1. HgCd3Te4 (space group P-43m): r²SCAN with spin–orbit coupling (remark: The undoped crystal's own electrons and holes change the coefficient by 10 μV/K or more up to 10¹⁸ per cm³ at 600 K and up to 10¹⁹ at 900 K, and the second set's often at heavier doping and lower temperature too. Those values, of which some even have their sign reversed, hang on the gap, and on giving electrons and holes the same relaxation time. r2SCAN usually makes a gap too narrow. HSE06 gives these bands a gap of 0.82 eV) undoped carriers of each sign (300 K) 1.9e+14 per cm³, undoped carriers of each sign (600 K) 6.7e+16 per cm³, undoped carriers of each sign (900 K) 6.6e+17 per cm³
2. K2NiF4-type Rb2NiF4: r²SCAN+U formation energy -2.74 eV/atom